Simulation summary

Compound  Space group  System  Functional  Remark  Result
rhombohedral barium scandium oxide Ba3Sc4O9  R-3m, no. 166  Cl_O, 18h site at (0.16, 0.84, 0.78)  r²SCAN with HSE06 band edges  further charges may be stable  ZPL for capture of a valence-band hole (initial charge state 0) 4.21 eV; structural relaxation energy after a defect of charge 0 captures a hole 0.86 eV; avg. phonon energy (h⁺ capture at q = 0) 54 meV; lower limit on the Huang–Rhys factor for hole capture by a center of charge 0 15.7; classical barrier for nonradiative hole capture in charge state 0 3.28 eV; PL band maximum ħω_max for radiative capture of a VBM hole in charge state 0 3.35 eV
zinc-blende gallium arsenide  F-43m, no. 216  (O_As + N_As) complex  HSE06  the host may rearrange around N_As–O_As(-1)  ε(+1/-1) − Ev 0.89 eV; Ec − ε(+1/-1) 0.46 eV
monoclinic GaS2BrO8  C2/m, no. 12  -  r2SCAN  -  calculated bandgap 2.79 eV
rhombohedral strontium bismuth rhodium oxide Sr3BiRhO6  R-3c, no. 167  -  r2SCAN  -  incompressibility 113 GPa
tetragonal intermetallic Mn4CoAl5  P4/mmm, no. 123  -  r2SCAN  -  slope of ln(magnetic moment) vs. ln(volume) 1.52; bulk modulus (K) 97.1 GPa
orthorhombic aluminum vanadate  Cmcm, no. 63  -  PET-MAD-S 1.6 (machine-learned potential)  -  incompressibility 121 GPa
rhombohedral strontium lanthanum zirconium oxide SrLa2ZrO6  R3, no. 146  -  r2SCAN  without LO-TO splitting  maximum zone-center phonon frequency (no LO-TO splitting) 622 cm⁻¹
trigonal strontium manganese copper arsenide Sr3Mn2Cu2As4  P-3m1, no. 164  -  r2SCAN  -  K/G 1.40; longitudinal wave velocity 4.71 km s⁻¹; shear sound velocity 2.85 km s⁻¹; mean sound velocity vm 3.15 km s⁻¹; Debye temp. 331 K; theoretical minimum κL 0.72 W/m·K
orthorhombic ZnMg2Se2S  Cmc21, no. 36  V_Mg  HSE06  -  ε(+2/0) − Ev 1.03 eV; Ec − ε(+2/0) 2.51 eV; ε(0/-1) − Ev 1.21 eV; Ec − ε(0/-1) 2.32 eV; ε(-1/-2) − Ev 1.48 eV; Ec − ε(-1/-2) 2.05 eV
monoclinic calcium aluminum nitride Ca3AlN3(011)  P21/c, no. 14  -  r2SCAN  -  surface energy γ 1.23 J/m2
rhombohedral RhS2Br12  R-3m, no. 166  -  r²SCAN+rVV10  -  reflectance at a wavelength of 450 nm 34 %; reflectance at a wavelength of 550 nm 33 %; reflectance at a wavelength of 633 nm 26 %; reflectance at a wavelength of 650 nm 25 %
orthorhombic CaTi2O4 (001) grown on cubic LiBr (110)  -  -  r²SCAN+rVV10  this method failed a lab check: work of separation  W_sep 0.664 J/m2
TiFeRhSn  F-43m  -  r2SCAN  metallic, and in good metals electrons carry most of the heat  K/G 2.36; longitudinal wave velocity 5.43 km s⁻¹; shear sound velocity 2.83 km s⁻¹; mean sound velocity vm 3.17 km s⁻¹; Debye temp. 382 K; theoretical minimum κL 1.0 W/m·K
rhombohedral intermetallic RuPt4  R-3m, no. 166  -  MACE-MPA-0 (machine-learned potential)  -  single-crystal elastic constant C44 52.53 GPa; Hill-averaged Poisson ratio 0.368; polycrystalline longitudinal sound velocity 4.435 km s⁻¹; transverse acoustic velocity vT in polycrystalline form 2.028 km s⁻¹; Debye temperature (elastic) 274.1 K
La4BiSb2N2  C2/m  -  r²SCAN+rVV10  -  electronic density of states at the Fermi level N(EF) 0.18 per eV per atom
tetragonal intermetallic Ba5Sr4In4  I4/m, no. 87  -  r2SCAN  -  slope of ln(magnetic moment) vs. ln(volume) 1.62; bulk modulus (K) 18.4 GPa
Mn3SiO4F2  Pnma  -  r²SCAN+U  -  K/G 2.75; longitudinal wave velocity 6.54 km s⁻¹; shear sound velocity 3.23 km s⁻¹; mean sound velocity vm 3.63 km s⁻¹; Debye temp. 471 K; theoretical minimum κL 1.4 W/m·K
tetragonal Ra3SiO5  I4/mcm, no. 140  -  r2SCAN  -  per-atom electron population of the occupied Si(3p) states 0.9; centre of gravity of the occupied Si 3p states with respect to the top of the valence band -4.27 eV; per-atom electron population of the occupied O(2p) states 5.3; centre of gravity of the occupied O 2p states with respect to the top of the valence band -2.42 eV
monoclinic Be5LiNOF12  C2, no. 5  -  r²SCAN+D3  -  calculated smallest valence-to-conduction band separation at the same k-point 2.82 eV
L21 GaMnRu2  -  -  LAK  -  atomic volume 13.9 Å³/atom
orthorhombic lead mercury sulfide Pb3HgS4  Pmm2, no. 25  -  r2SCAN  -  E_form -0.50 eV atom⁻¹
orthorhombic yttrium aluminum silicide Y3Al2Si2  Immm, no. 71  -  r2SCAN  -  K/G 1.36; longitudinal wave velocity 6.37 km s⁻¹; shear sound velocity 3.88 km s⁻¹; mean sound velocity vm 4.29 km s⁻¹; Debye temp. 455 K; theoretical minimum κL 1.0 W/m·K
LiScAuTl  F-43m  -  AM05  -  E_form -0.47 eV atom⁻¹
wurtzite GaN  P63mc  Li on Ga's site next to Mg on Ga's site  HSE06  the host may rearrange around Li_Ga–Mg_Ga(0)  spin magnetic moment in the 0 charge state 1 μ_B